Calculated properties

WO2 [P21]; DFT-HSE06; total magnetic moment per formula unit: 0.00 μB
MgCu2-type BaPd₂; DFT-r2SCAN; magnetic moment: 0.00 μB per formula unit
chalcopyrite ZnGeAs₂ [I4̄2d]; DFT-HSE06; magnetic moment: 0.00 μB/formula unit
TlPbF₃ [Pm3̄m]; r2SCAN+rVV10; M_tot per f.u.: 0.00 μ_B
HgZnVO₄(OH) [Pnma]; r2SCAN+rVV10; total spin moment per formula unit: 0.00 μB
Cs₂Mn₃O₄ [C2/c]; DFT-r2SCAN; magnetic moment: 0.00 μB/formula unit
Ho₅PdSb₂ [Pnma]; r2SCAN+rVV10 (remark: 4f moments left out; the magnetic order is undecided); total magnetic moment: 0.91 μB per formula unit
L12 MnPt₃ [Pm3̄m]; AM05; M_tot: 4.17 μB per formula unit
BiSc₂O₃F₃ [P31m]; r2SCAN+rVV10; M_tot per f.u.: 0.00 μ_B
SmTlPb₂ [Cmcm]; DFT-r2SCAN (remark: 4f moments left out); magnetic moment: 0.00 μB/formula unit
FeCoPtNi [Pmmm]; WC; total magnetic moment: 5.50 μB per formula unit
NaZn₃ScS₅ [P3̄m1]; DFT-r2SCAN; total magnetic moment per formula unit: 0.00 μB
K₂NiPdF₆ [Fm3̄m]; r2SCAN+U; net moment: 0.00 μB/formula unit
Y2AlThN4H [I4/mcm]; DFT-r2SCAN; net moment per formula unit: 0.00 μB
ZrCr3Mo3P4 [P-6m2]; AM05; magnetic moment per formula unit: 0.00 μB
Ca₄CuGa₃ [Amm2]; r2SCAN+rVV10; magnetic moment per formula unit: 0.25 μB
NaV₃O₇ [C2]; r2SCAN+U; magnetic moment: 2.00 μB per formula unit
K₂CuPt₂O₆ [C2/m]; r2SCAN+U; total spin moment per formula unit: 1.00 μB
Pt₂Te₃ [R3̄m]; r2SCAN+rVV10; net moment: 0.00 μB/formula unit
CoO [R-3m]; DFT-PBEsol; total magnetic moment: 0.00 μB per formula unit
ScGeTe₃ [P3̄1m]; DFT-r2SCAN; magnetic moment: 0.00 μB/formula unit
PtHfO₄ [Cmmm]; DFT-r2SCAN; M_tot: 0.00 μB per formula unit
ZnRh₂SiS₆ [C2/m]; r2SCAN+rVV10; magnetic moment: 0.00 μB/formula unit
Ti3Re2Ga [P4/mmm]; DFT-r2SCAN; total spin moment per formula unit: 0.00 μB